formula & space group & method & result \\
\hline
Fr$_{3}$HCl$_{2}$ & #164 & r2SCAN & unit cell volume 253.5 Å³; number of formula units Z 1 \\
Si$_{4}$CSn$_{2}$Ge & #8 & HSE06 & unit cell volume (16 atoms) 331.3 Å³; volume per atom 20.71 Å³ \\
LiSeS$_{7}$ & #8 & LDA & unit cell volume (18 atoms) 351.7 Å³ \\
RbAgO2 & Pmmm & r²SCAN-L & unit cell volume 69.51 Å³; number of formula units Z 1 \\